Calculated properties

Compound; Symmetry; Method; Valence spin splitting [meV]; Valence spin splitting coefficient α [eV Å]; Conduction spin splitting [meV]; Conduction spin splitting coefficient α [eV Å]
monoclinic NaHfO(AsO₄); C2/c; r²SCAN + spin-orbit coupling; 0.00; 0.00; 0.00; 0.00
trigonal K₃PaGe₂O₈; P-3m1; r²SCAN + spin-orbit coupling; 0.00; 0.00; 0.00; 0.00